DFT results

| Formula | Space group | System | Functional | net spin moment [Bohr magnetons per atom] |
|---|---|---|---|---|
| Fe6AlGe | P-6m2, No. 187 | ferromagnetic order | LDA (VWN) | 1.47 |